{"compound": "P42/mnm MgF2(100) on Pm-3m CsHgF3(100)", "method": "r2SCAN+rVV10 with HSE06 band edges", "valence-band offset (MgF₂ minus CsHgF₃) [eV]": -2.59, "conduction-band offset (MgF₂ minus CsHgF₃) [eV]": 4.71}